Formula & Symmetry & Functional & RPA underestimation of the cohesive energy [eV/atom] \\
\hline
CaMgF4 & C2/c & derived from diffusion Monte Carlo on cohesion (with LDA's fixed nodes) and from the RPA on formation and cohesion (on r2SCAN's orbitals) & 0.20 \\
LiSrP & P6$_3$/mmc & derived from diffusion Monte Carlo on cohesion (with LDA's fixed nodes) and from the RPA on formation and cohesion (on r2SCAN's orbitals) & 0.12 \\